r2SCAN meta-GGA run on Ni3CrSb4 (space group P-3m1, #164) finished: ΔE_f = -0.21 eV/atom
rVV10 run on Mo3NbS8 (space group Cm, #8), freestanding sheet, layer number N = 1 finished: ΔE_f = -0.92 eV/atom
vdW-DF2 run on AlNbO4 (space group I41md), (100) surface, 9.7 Å film finished: calculated band gap = 1.95 eV
DFT-LDA run on HgCoTi4 (space group P4/mmm, #123) finished: density of electronic states g(E) within roughly 0.2 eV on either side of the Fermi level = 0.801 states/eV per atom, largest on-site spin moment = 0.000 μ_B